First-principles data

Calculations on monoclinic Cs4V2O7 (C2/m) with r2SCAN shifted to the HSE06 gap yield an onset of direct absorption at 1 per μm of 5.17 eV, a calculated onset above band gap of 0.03 eV, an onset of direct absorption at 10 per μm of 5.29 eV, a direct absorption at 589 nm of 0.00 per μm and an efficiency of an ideal solar cell 0.5 μm thick by direct absorption of 0.0 %. With r2SCAN shifted to the HSE06 gap, we obtain for orthorhombic RbCaCuF6 (Imma) an onset of direct absorption at 1 per μm of 3.60 eV, a calculated onset above band gap of 0.01 eV, an onset of direct absorption at 10 per μm of 4.21 eV, a direct absorption at 589 nm of 0.00 per μm and an efficiency of an ideal solar cell 0.5 μm thick by direct absorption of 0.8 %. With r2SCAN+U shifted to the HSE06 gap, we obtain for trigonal SrZnNiF6 (P-31c) an onset of direct absorption at 1 per μm of 6.54 eV, a calculated onset above band gap of 0.19 eV, an onset of direct absorption at 10 per μm of 8.24 eV, a direct absorption at 589 nm of 0.00 per μm and an efficiency of an ideal solar cell 0.5 μm thick by direct absorption of 0.0 %. Calculations on monoclinic Cs5IO6 (C2/m) with r2SCAN shifted to the HSE06 gap yield an onset of direct absorption at 1 per μm of 3.97 eV, a calculated onset above band gap of 0.87 eV, an onset of direct absorption at 10 per μm of 4.89 eV, a direct absorption at 589 nm of 0.00 per μm and an efficiency of an ideal solar cell 0.5 μm thick by direct absorption of 0.3 %. With r2SCAN shifted to the HSE06 gap, we obtain for tetragonal NaBCl4 (I-42m) an onset of direct absorption at 1 per μm of 7.82 eV, a calculated onset above band gap of 1.07 eV, an onset of direct absorption at 10 per μm of 8.27 eV, a direct absorption at 589 nm of 0.00 per μm and an efficiency of an ideal solar cell 0.5 μm thick by direct absorption of 0.0 %. With r2SCAN shifted to the HSE06 gap, we obtain for ZnHfF6 (R-3) an onset of direct absorption at 1 per μm of 9.25 eV, a calculated onset above band gap of 0.57 eV, an onset of direct absorption at 10 per μm of 9.40 eV, a direct absorption at 589 nm of 0.00 per μm and an efficiency of an ideal solar cell 0.5 μm thick by direct absorption of 0.0 %. Calculations on beta-BaZrF6 with r2SCAN shifted to the HSE06 gap yield an onset of direct absorption at 1 per μm of 8.90 eV, a calculated onset above band gap of 0.18 eV, an onset of direct absorption at 10 per μm of 9.17 eV, a direct absorption at 589 nm of 0.00 per μm and an efficiency of an ideal solar cell 0.5 μm thick by direct absorption of 0.0 %. With r2SCAN+rVV10 shifted to the HSE06 gap, we obtain for KSmIn2I6 (R3) (remark: 4f levels left out) an onset of direct absorption at 1 per μm of 3.18 eV, a calculated onset above band gap of 0.10 eV, an onset of direct absorption at 10 per μm of 3.38 eV, a direct absorption at 589 nm of 0.00 per μm and an efficiency of an ideal solar cell 0.5 μm thick by direct absorption of 2.8 %.